Simulation summary

Pd13Zn3 (Amm2) by DFT (r2SCAN) -> incompressibility 174 GPa
Ba2SrWN4 (Pmn21) by r2SCAN shifted to the HSE06 gap -> refractive index at 589 nm for light polarized along a 2.39, b-axis refractive index at 589 nm 2.40, n (E ∥ c, λ = 589 nm) 2.36
SnSi3O8 (Pmmm) by DFT-PBEsol -> aggregate shear-wave velocity VS 5.484 km s⁻¹, Debye temperature ΘD from the average sound velocity 872.8 K
yttrium rhodium selenide Y3RhSe2 (Immm) by DFT (r2SCAN) -> magnetization M 0.00 μ_B/atom
F-43m ZnSe(110) on a P2_1/c Ca3WO6(010) substrate by r2SCAN+rVV10 -> ideal work of separation 1.12 J m⁻², smallest cross-interface atomic separation 1.92 Å, interface dipole potential step ΔV 1.14 eV
intermetallic CaZnGa (P6_3/mmc) by DFT (r2SCAN) -> magnitude of CQ(Ga) 43.4 MHz, highest pure quadrupole resonance frequency of gallium 21.7 MHz
lanthanum ruthenium boride LaRu2B6 (Immm) by DFT (r2SCAN) -> incompressibility 243 GPa
C8H8Cl2N2 (P2_1/c) by r2SCAN+rVV10 shifted to the HSE06 gap -> long-wavelength index of refraction 1.79, high-frequency dielectric constant ε∞ 3.21, 589 nm refractive index 1.84, Δn (long-wavelength limit) 0.332, birefringence (λ = 589 nm) 0.385, Abbe number 20